First-principles data

Formula & Space group & System & Functional & Remark & Result \\
\hline
DyAuGe & P63mc & electrons & r²SCAN + spin-orbit coupling & The undoped crystal's own electrons and holes change the coefficient by 10 μV/K or more up to 10²¹ per cm³ at 300 K, up to 10²¹ at 600 K and up to 10²¹ at 900 K, and the second set's often at heavier doping and lower temperature too. Those values hang on the overlap, and on giving electrons and holes the same relaxation time. r2SCAN can close a real gap. In the DFT code and without spin-orbit coupling, HSE06 gives these bands no gap & peak relaxation-time-normalized power factor at 300 K 22 ×10¹⁰ W/(m K² s); peak relaxation-time-normalized power factor at 600 K 36 ×10¹⁰ W/(m K² s); peak relaxation-time-normalized power factor at 900 K 35 ×10¹⁰ W/(m K² s) \\
FeNi$_2$Ir$_2$ & R-3m & - & r²SCAN & - & bulk modulus K 261 GPa \\
Cs$_3$Re$_2$SF$_{10}$ & I4/mmm & - & r²SCAN & - & B/G 2.98; longitudinal elastic wave velocity (v$_l$) 2.33 km/s; speed of sound (transverse waves) 1.12 km/s; mean acoustic wave velocity 1.26 km/s; T$_{Debye}$ 135 K; lower limit of lattice thermal conductivity 0.33 W m⁻¹ K⁻¹ \\
4H-AlN & P63mc & Si on N's site, site 2a at 0 0 0.31 & HSE06 & further charges may be stable & (-/0) defect level above the top of the valence band 2.98 eV; (-/0) defect level below the bottom of the conduction band 2.33 eV \\